DFT results

r2SCAN+D3(BJ)-ATM predicts that NbZr<sub>2</sub>N in P6<sub>3</sub>/mmc has a volume of the unit cell of 133.8 Å³ and a number of atoms in the cell of 8. PBEsol predicts that LuGe<sub>2</sub>TaO<sub>6</sub> in P4/mmm has a volume of the unit cell of 135.7 Å³ and a number of formula units Z of 1. PET-OMat-S (machine-learned potential) gives Ni<sub>2</sub>CoFeSi<sub>8</sub> in P4mm a volume of the unit cell (12 atoms) of 156.2 Å³. PBEsol gives GaZn<sub>2</sub>Y in Cmcm a volume of the unit cell of 283.3 Å³ and a number of atoms in the cell of 16. r2SCAN predicts that In<sub>2</sub>CaO<sub>4</sub> in Fd-3m has a volume of the unit cell of 799.2 Å³ and a number of formula units Z of 8. LDA gives zinc-blende SiGe a volume of the unit cell of 168.8 Å³ and a number of formula units Z of 4. PET-OMat-S (machine-learned potential) gives NiHg in Pm-3m a volume of the unit cell of 31.23 Å³ and a number of formula units Z of 1. HSE06 predicts that β-ZrNCl has a volume of the unit cell (hexagonal axes, Z = 6) of 342.0 Å³. PBE gives BAlAsSb in R3m a volume of the unit cell (hexagonal axes, Z = 3) of 253.4 Å³ and a volume per atom of 21.11 Å³. PBE predicts that cubic GeTe in Fm-3m has a volume of the unit cell of 217.1 Å³ and a number of atoms in the cell of 8. PET-MAD-S 1.6 (machine-learned potential) predicts that SnAuLa in F-43m has a volume of the unit cell of 338.4 Å³ and a number of atoms in the cell of 12. r2SCAN+U gives V<sub>4</sub>BaO<sub>9</sub> in P4/n a volume of the unit cell of 412.4 Å³ and a number of formula units Z of 2. LDA predicts that InPt<sub>2</sub>Ti in Fm-3m has a volume of the unit cell (16 atoms) of 255.2 Å³ and a volume per atom of 15.95 Å³. rVV10 gives Mg<sub>4</sub>Te<sub>2</sub>I<sub>3</sub>Br in Cm a volume of the unit cell (20 atoms) of 616.3 Å³. r2SCAN gives face-centered cubic Zr a volume of the unit cell (4 atoms) of 93.24 Å³. r2SCAN gives ScLaS<sub>2</sub> in R-3m a volume of the unit cell (hexagonal axes, 12 atoms) of 256.6 Å³.